DFT results

## Bi3LuO6 [R-3]
DFT (r2SCAN) results
magnetic moment per formula unit: 0.00 μB

## Al2CoIr2 [I4/mmm]
DFT (PBEsol) results
remark: another spin order may be lower
magnetic moment per formula unit: 2.67 μB

## Co2La2O5 [C2/c]
DFT (PBEsol) results
remark: another spin order may be lower
magnetic moment per formula unit: 3.13 μB

## Cs2CoF6 [Fm-3m]
DFT (r2SCAN) results
magnetic moment per formula unit: 5.00 μB

## Cs2F4V [I4/mmm]
DFT (r2SCAN) results
remark: not the ground state
magnetic moment per formula unit: 3.00 μB

## Co5Ru4 [I4/mmm]
MS-B86bl results
remark: another spin order may be lower
magnetic moment per formula unit: 10.56 μB

## Mn2OSe [R-3m]
DFT (PBEsol) results
remark: another spin order may be lower
magnetic moment per formula unit: 8.10 μB

## BaMo3Te3 [P63/m]
r²SCAN+rVV10 results
magnetic moment per formula unit: 0.00 μB

## Sr3Cr2O8 [R-3m]
B3LYP results
magnetic moment per formula unit: 2.00 μB

## BKO2 [R-3c]
DFT (r2SCAN) results
magnetic moment per formula unit: 0.00 μB

## Fe3Ir2Co3Ga2 [P4mm]
RPBE results
remark: another spin order may be lower
magnetic moment per formula unit: 14.28 μB

## RhPd3 [I4/mmm]
DFT (r2SCAN) results
magnetic moment per formula unit: 2.54 μB

## RaMgAcTaO6 [P21/m]
DFT (r2SCAN) results
magnetic moment per formula unit: 0.00 μB

## pyrite-type S2Zn
DFT (r2SCAN) results
magnetic moment per formula unit: 0.00 μB

## FFeO [P4_12_12]
DFT (r2SCAN) results
remark: not the ground state
magnetic moment per formula unit: 5.00 μB

## AlCo2O4 [Fd-3m]
DFT (PBEsol) results
remark: another spin order may be lower
magnetic moment per formula unit: 6.98 μB